Computed values

trigonal GaGeO3 (space group P-31m) by r2SCAN → linear pressure coefficient of Eg 80.1 meV/GPa, calculated dE_g/d ln V -10.7 eV, calculated aV (lowest direct gap) -11.8 eV, K 133 GPa
Mg16S15Br (space group I-43m) by r²SCANh → magnetic moment 0.00 μB per atom
tetragonal GeSe (space group I4/mmm), at a pressure of 2 GPa by r²SCAN+rVV10 → lowest zone-center optical phonon frequency (negative if imaginary) -86.14 cm-1
rhombohedral Ge3SeSn2Te4 (space group R3m), (11-20) plane strained biaxially by -0.8% by rVV10 → atomic volume 29.9 A^3/atom
NbAu4 (space group R-3m), (10-11) surface, 10.0 Å film by LDA → DOS within ~0.2 eV of EF 0.406 states/eV per atom
P in place of Ge or Si at the interface of PtSi(110) on Si0.5Ge0.5(111), 1.25×10¹⁴ per cm² by r2SCAN (remark: the Fermi level reaches a band edge; a lone dopant may differ; an idealized interface; this method failed its lab check) → ΔφBn, doped minus clean interface -0.01 eV
RaCa2As2 (space group P-3m1), (11-20) surface, 4.9 Å film by MS0 → surface electron affinity (EA) 2.07 eV
hexagonal Au3Cr (space group P6_3/mmc), magnetic configuration: parallel by rMS-RPBEl → magnetic moment 1.11 μB per atom